Calculated properties

Task: estimate the r2SCAN+U+rVV10 result for Cl₈RbTlV₂ (R3̄).
Answer: net magnetization 0.33 μB/atom

Q: What does r2SCAN give for ScTiFe4 (F-43m)?
A: The net magnetization is 1.14 μB/atom.

Q: What does r2SCAN give for CoGa₂Ni₁₂Sb (I4/mmm)?
A: The net magnetization is 0.42 μB/atom.

Q: What does r2SCAN give for AlCoFe₁₄ (Cmmm)?
A: The net magnetization is 2.39 μB/atom.

Task: estimate the PBE+U result for AuGd₃Ni₂ (Pnma).
Answer: net magnetization 3.68 μB/atom

Task: estimate the r2SCAN+rVV10 result for Cr₃MnTe₈ (R3̄m).
Answer: net magnetization 0.89 μB/atom

Q: What does r2SCAN give for Cr4FeCoAl6 (Amm2) (on the lattice of FeRu4CoAl6) (remark: doubtful)?
A: The net magnetization is 1.00 μB/atom.

Q: What does vdW-DF2 give for Al₂NiPt (P4/mmm) (same cell size and shape as RhPtAl₂)?
A: The net magnetization is 0.00 μB/atom.

Q: What does r2SCAN+rVV10 give for BaS₃Te (Pnma)?
A: The net magnetization is 0.00 μB/atom.

Q: What does r2SCAN+rVV10 give for Cu₂GeHgSe₃Te (Cm)?
A: The net magnetization is 0.00 μB/atom.

Q: What does r2SCAN give for AuIrNi₆ (P4/mmm)?
A: The net magnetization is 0.71 μB/atom.

Task: estimate the r2SCAN+rVV10 result for CrNb2Te6 (P-1).
Answer: net magnetization 0.00 μB/atom